Computed values

* P-6m2 MoC(10-11) on R-3m Ca2PI(0001): r2SCAN+rVV10 (remark: this method failed a lab check: work of separation) work of separation 0.470 J/m²
* Pna2₁ ZnCl₂(010) on top of F4̄3m InP(110): r2SCAN+rVV10 work of separation 0.724 J/m², shortest distance across 2.28 Å, interface dipole 1.06 eV
* Pm3̄m MgAg(110) on top of I4/m Hf₅Te₄(100): r2SCAN+rVV10 work of separation 0.749 J/m², shortest distance across 2.74 Å, contact potential 0.665 eV
* P6₃mc GaN(0001)A on top of Pnma Li₃PO₄(101): r2SCAN+rVV10 work of separation 1.72 J/m², shortest distance across 1.88 Å, interface dipole 0.00 eV
* I4/mcm Mo₅Si₃(101) on top of P3̄1m Ta₂N(101̄0): r2SCAN+rVV10 work of separation 4.89 J/m², shortest distance across 2.09 Å, contact potential -0.02 eV
* P2₁/c La₂SiO₅(100) on top of P2₁/c TaON(100): r2SCAN+rVV10 work of separation 1.11 J/m², shortest distance across 1.99 Å, interface dipole -1.66 eV
* Fm3̄m NaI(100) on top of F4̄3m SiC(110): r2SCAN+rVV10 work of separation 0.660 J/m², shortest distance across 2.53 Å, interface dipole -1.50 eV
* R3̄m GaGeTe(0001) on top of P2₁/m Zn₃Mo₂O₉(001): r2SCAN+rVV10 work of separation 0.336 J/m², shortest distance across 3.02 Å, interface dipole -0.650 eV
* Cmcm La₃TaO₇(001) on top of F4̄3m BeTe(100): r2SCAN+rVV10 work of separation 1.64 J/m², shortest distance across 1.52 Å, interface dipole -3.74 eV
* C2/m TaSb₂(001) on top of F4̄3m CdS(110): r2SCAN+rVV10 (remark: this method failed a lab check: work of separation) work of separation 1.79 J/m²
* P21/c La2SiO5(010) on I41/a CaZnF4(101): r2SCAN+rVV10 work of separation 1.24 J/m², shortest distance across 1.97 Å, interface dipole -0.75 eV
* Mo(110)/Ti-terminated Ti₂AlN(0001) (211 MAX structure) interface: r2SCAN+rVV10 (remark: this method failed its lab check) work of separation 5.82 J/m², work of adhesion (at most twice the metal's surface energy) 5.82 J/m², contact angle 43 degrees
* R3̄m Bi₂Te₃(0001) on top of F4̄3m ZnS(110): r2SCAN+rVV10 work of separation 0.264 J/m², shortest distance across 3.27 Å, interface dipole -0.344 eV
* Pnnm In4Te3(010) on Pbcn CaB2O4(101): r2SCAN+rVV10 work of separation 0.43 J/m², shortest distance across 2.40 Å, interface dipole 0.70 eV
* Pm3̄m CuAu₃(110) on top of Fm3̄m CaO(100): r2SCAN+rVV10 (remark: this method failed a lab check: work of separation) work of separation 1.03 J/m²
* Pnma CaZrO3(001) on Pnma LaScO3(001): r2SCAN+rVV10 work of separation 3.04 J/m², shortest distance across 2.09 Å, interface dipole 0.0632 eV
* Pm3̄m ScPd₃(100) on top of P6₃/mmc MnAs(101̄0): r2SCAN+rVV10 work of separation 2.55 J/m², shortest distance across 2.38 Å, contact potential -0.148 eV
* Fm3̄m CaSe(100) on top of P4̄m2 InGaAs₂(100) [zincblende (110)], coincidence cell 2: r2SCAN+rVV10 work of separation 0.344 J/m², shortest distance across 2.91 Å, interface dipole -0.705 eV
* I4₁/amd YSi₂(103) on top of R3̄m As(0001): r2SCAN+rVV10 work of separation 0.698 J/m², shortest distance across 2.46 Å, contact potential -0.140 eV
* P-3m1 ZrS2(0001) on P21/c As2S3(010): r2SCAN+rVV10 work of separation 0.232 J/m², shortest distance across 3.24 Å, interface dipole 0.0676 eV
* Fm-3m NaCl(100) on Pm-3m SrTiO3(100): r2SCAN+rVV10 work of separation 1.10 J/m², shortest distance across 2.53 Å, interface dipole 0.293 eV
* Fddd RuAl₂(101) on top of P2₁ AsS₂(100): r2SCAN+rVV10 work of separation 1.63 J/m², shortest distance across 2.29 Å, interface dipole -0.21 eV
* Ir(111) on PdSi(111) (MnP structure): r2SCAN+rVV10 (remark: this method failed its lab check) work of separation 3.47 J/m², work of adhesion (at most twice the metal's surface energy) 3.47 J/m², contact angle 79 degrees
* P4132 Ta3Al2C(100) on P-31m CdAs2O6(10-10): r2SCAN+rVV10 (remark: this method failed a lab check: work of separation) work of separation 4.19 J/m²